When electrons as charge carriers in β-CaGe$_2$ is calculated with r²SCAN with spin–orbit coupling (remark: The undoped crystal's own electrons and holes change the coefficient by 10 μV/K or more up to 10²¹ per cm³ at 300 K, up to 10²¹ at 600 K and up to 10²¹ at 900 K, and the second set's often at heavier doping and lower temperature too. Those values hang on the overlap, and on giving electrons and holes the same relaxation time. r2SCAN can close a real gap. HSE06 gives these bands no gap), the highest power factor normalised by the relaxation time at 300 K is 14 ×10¹⁰ W/(m K² s), the highest power factor normalised by the relaxation time at 600 K is 52 ×10¹⁰ W/(m K² s) and the highest power factor normalised by the relaxation time at 900 K is 93 ×10¹⁰ W/(m K² s). We ran HSE06 with spin–orbit coupling on hole-type charge carriers in AlCu$_2$InS$_4$ in I$\bar{4}$2m and found that its highest power factor normalised by the relaxation time at 300 K is 15 ×10¹⁰ W/(m K² s), its highest power factor normalised by the relaxation time at 600 K is 49 ×10¹⁰ W/(m K² s) and its highest power factor normalised by the relaxation time at 900 K is 80 ×10¹⁰ W/(m K² s). We ran r²SCAN with spin–orbit coupling on electrons as charge carriers in AsB$_2$P in I$\bar{4}$2d and found that its highest power factor normalised by the relaxation time at 300 K is 17 ×10¹⁰ W/(m K² s), its highest power factor normalised by the relaxation time at 600 K is 46 ×10¹⁰ W/(m K² s) and its highest power factor normalised by the relaxation time at 900 K is 84 ×10¹⁰ W/(m K² s). When holes in Ca6Si2NF in Fm-3m is calculated with r²SCAN with spin–orbit coupling (remark: The undoped crystal's own electrons and holes change the coefficient by 10 μV/K or more up to 10¹⁸ per cm³ at 600 K and up to 10¹⁹ at 900 K, and the second set's often at heavier doping and lower temperature too. Those values hang on the gap, and on giving electrons and holes the same relaxation time. r2SCAN usually makes a gap too narrow. HSE06 gives these bands a gap of 0.66 eV), the highest power factor normalised by the relaxation time at 300 K is 9.8 ×10¹⁰ W/(m K² s), the highest power factor normalised by the relaxation time at 600 K is 27 ×10¹⁰ W/(m K² s) and the highest power factor normalised by the relaxation time at 900 K is 49 ×10¹⁰ W/(m K² s).